[r2SCAN with HSE06 band edges] B2CS (space group #122), point defect S_{i}, growth conditions most conducive to defect formation: ΔE_f(q = +1) with the Fermi energy at the VBM = 8.07 eV, ΔE_f(q = 0) with the Fermi energy at the VBM = 9.32 eV
[r2SCAN with HSE06 band edges] spinel magnesium scandium selenide (space group #227), point defect Se_{i}, growth conditions most conducive to defect formation: ΔE_f(q = +2) with the Fermi energy at the VBM = 0.97 eV, ΔE_f(q = +1) with the Fermi energy at the VBM = 1.10 eV, ΔE_f(q = 0) with the Fermi energy at the VBM = 1.32 eV, ΔE_f(q = -2) with the Fermi energy at the VBM = 5.58 eV
[r2SCAN+rVV10 with HSE06 band edges] TaOI2 (space group #12), point defect V_{Ta}, atomic chemical potentials pinned by the products of host decomposition (remark: further charges may be stable): ΔE_f(q = -1) with the Fermi energy at the VBM = 5.43 eV, ΔE_f(q = -2) with the Fermi energy at the VBM = 6.69 eV, ΔE_f(q = -3) with the Fermi energy at the VBM = 8.00 eV
[r2SCAN with HSE06 band edges] diamond cubic Si (space group Fd-3m), interstitial Pd, in the growth that favours it most (remark: further charges may be stable): ΔE_f(q = +2) with the Fermi energy at the VBM = 2.15 eV, ΔE_f(q = +1) with the Fermi energy at the VBM = 1.98 eV, ΔE_f(q = 0) with the Fermi energy at the VBM = 1.80 eV